C15H14CuIN6O2 (space group P-1) was studied in r2SCAN + spin-orbit coupling, where its valence-band spin splitting Δv equals 0.00 meV, its spin-splitting parameter α of the valence band equals 0.00 eV Å, its conduction-electron spin splitting equals 0.00 meV and its spin-splitting coefficient α for conduction electrons equals 0.00 eV Å.
Within r2SCAN + spin-orbit coupling, Ag2ZrP2O8 (space group P-3) is found to have a valence-band spin splitting Δv of 0.00 meV, a spin-splitting parameter α of the valence band of 0.00 eV Å, a conduction-electron spin splitting of 0.00 meV and a spin-splitting coefficient α for conduction electrons of 0.00 eV Å.
AlZnIrTi (space group F-43m) was studied in r2SCAN + spin-orbit coupling, where its valence-band spin splitting Δv equals 0.00 meV and its conduction-electron spin splitting equals 0.00 meV.
Within r2SCAN + spin-orbit coupling, Cu(C4H4N2)(SCN) (space group P21) is found to have a valence-band spin splitting Δv of 4 meV and a conduction-electron spin splitting of 0.00 meV.
BaPdO2 (space group Cmcm) was studied in r2SCAN + spin-orbit coupling, where its valence-band spin splitting Δv equals 0.00 meV, its spin-splitting parameter α of the valence band equals 0.00 eV Å, its conduction-electron spin splitting equals 0.00 meV and its spin-splitting coefficient α for conduction electrons equals 0.00 eV Å.
alpha-PbO2-type tin dioxide (space group Pbcn) was studied in r2SCAN + spin-orbit coupling, where its valence-band spin splitting Δv equals 0.00 meV, its spin-splitting parameter α of the valence band equals 0.00 eV Å, its conduction-electron spin splitting equals 0.00 meV and its spin-splitting coefficient α for conduction electrons equals 0.00 eV Å.
Within r2SCAN + spin-orbit coupling, NiPd3S4 (space group P42/m) is found to have a valence-band spin splitting Δv of 0.00 meV, a spin-splitting parameter α of the valence band of 0.00 eV Å, a conduction-electron spin splitting of 0.00 meV and a spin-splitting coefficient α for conduction electrons of 0.00 eV Å.
NH4LaCl4 (space group I41/a) was studied in r2SCAN + spin-orbit coupling, where its valence-band spin splitting Δv equals 0.00 meV, its spin-splitting parameter α of the valence band equals 0.00 eV Å, its conduction-electron spin splitting equals 0.00 meV and its spin-splitting coefficient α for conduction electrons equals 0.00 eV Å.
BaCr2O7 (space group C2/c) was studied in r2SCAN + spin-orbit coupling, where its valence-band spin splitting Δv equals 0.00 meV, its spin-splitting parameter α of the valence band equals 0.00 eV Å, its conduction-electron spin splitting equals 0.00 meV and its spin-splitting coefficient α for conduction electrons equals 0.00 eV Å.
Within r2SCAN + spin-orbit coupling, ScH2Cl3 (space group P63/mmc) is found to have a valence-band spin splitting Δv of 0.00 meV, a spin-splitting parameter α of the valence band of 0.00 eV Å, a conduction-electron spin splitting of 0.00 meV and a spin-splitting coefficient α for conduction electrons of 0.00 eV Å.
CdLiCsP2O7 (space group Pmc21) was studied in r2SCAN + spin-orbit coupling, where its valence-band spin splitting Δv equals 0.00 meV and its conduction-electron spin splitting equals 0.00 meV.
Within r2SCAN + spin-orbit coupling, Pb3Na2Cl8 (space group C2/m) is found to have a valence-band spin splitting Δv of 0.00 meV, a spin-splitting parameter α of the valence band of 0.00 eV Å, a conduction-electron spin splitting of 0.00 meV and a spin-splitting coefficient α for conduction electrons of 0.00 eV Å.
C3H10N2TeZn (space group Pbcm) was studied in r2SCAN + spin-orbit coupling, where its valence-band spin splitting Δv equals 0.00 meV, its spin-splitting parameter α of the valence band equals 0.00 eV Å, its conduction-electron spin splitting equals 0.00 meV and its spin-splitting coefficient α for conduction electrons equals 0.00 eV Å.
C8H6N2O4 (space group C2221) was studied in r2SCAN + spin-orbit coupling, where its valence-band spin splitting Δv equals 0.00 meV and its conduction-electron spin splitting equals 0.00 meV.
Ga2Na2O2SeS (space group Pm) was studied in r2SCAN + spin-orbit coupling, where its valence-band spin splitting Δv equals 0.00 meV, its spin-splitting parameter α of the valence band equals 0.18 eV Å, its conduction-electron spin splitting equals 0.00 meV and its spin-splitting coefficient α for conduction electrons equals 0.09 eV Å.
C14H4N2O8Pb2 (space group C2/c) was studied in r2SCAN + spin-orbit coupling, where its valence-band spin splitting Δv equals 0.00 meV, its spin-splitting parameter α of the valence band equals 0.00 eV Å, its conduction-electron spin splitting equals 0.00 meV and its spin-splitting coefficient α for conduction electrons equals 0.00 eV Å.
Within r2SCAN + spin-orbit coupling, Sr2ZnO3 (space group C2/c) is found to have a valence-band spin splitting Δv of 0.00 meV, a spin-splitting parameter α of the valence band of 0.00 eV Å, a conduction-electron spin splitting of 0.00 meV and a spin-splitting coefficient α for conduction electrons of 0.00 eV Å.
Within r2SCAN + spin-orbit coupling, Na3LiZr2S6 (space group C2/m) is found to have a valence-band spin splitting Δv of 0.00 meV, a spin-splitting parameter α of the valence band of 0.00 eV Å, a conduction-electron spin splitting of 0.00 meV and a spin-splitting coefficient α for conduction electrons of 0.00 eV Å.
Within r2SCAN + spin-orbit coupling, CuRb5P2 (space group P63/mmc) is found to have a valence-band spin splitting Δv of 0.00 meV, a spin-splitting parameter α of the valence band of 0.00 eV Å, a conduction-electron spin splitting of 0.00 meV and a spin-splitting coefficient α for conduction electrons of 0.00 eV Å.
Within r2SCAN + spin-orbit coupling, strontium tellurite (SrTeO3) (space group R-3) is found to have a valence-band spin splitting Δv of 0.00 meV, a spin-splitting parameter α of the valence band of 0.00 eV Å, a conduction-electron spin splitting of 0.00 meV and a spin-splitting coefficient α for conduction electrons of 0.00 eV Å.
C15H17N3O4 (space group P-1) was studied in r2SCAN + spin-orbit coupling, where its valence-band spin splitting Δv equals 0.00 meV, its spin-splitting parameter α of the valence band equals 0.00 eV Å, its conduction-electron spin splitting equals 0.00 meV and its spin-splitting coefficient α for conduction electrons equals 0.00 eV Å.
CaKIBr2 (space group Cmcm) was studied in r2SCAN + spin-orbit coupling, where its valence-band spin splitting Δv equals 0.00 meV, its spin-splitting parameter α of the valence band equals 0.00 eV Å, its conduction-electron spin splitting equals 0.00 meV and its spin-splitting coefficient α for conduction electrons equals 0.00 eV Å.
Within r2SCAN + spin-orbit coupling, CuAl3As2Se2 (space group P-4m2) is found to have a valence-band spin splitting Δv of 1 meV, a spin-splitting parameter α of the valence band of 0.06 eV Å and a conduction-electron spin splitting of 0.00 meV.
Within r2SCAN + spin-orbit coupling, BiBa3KO6 (space group R-3c) is found to have a valence-band spin splitting Δv of 0.00 meV, a spin-splitting parameter α of the valence band of 0.00 eV Å, a conduction-electron spin splitting of 0.00 meV and a spin-splitting coefficient α for conduction electrons of 0.00 eV Å.